{"compound": "2H-MoS2", "space_group": "P63/mmc", "system": "Cr on Mo's site", "method": "HSE06", "relaxation energy (electron capture at charge 0) [eV]": 0.16, "mean phonon energy (electron capture at charge 0) [meV]": 24, "lower bound on the Huang Rhys factor (electron capture at charge 0)": 6.6}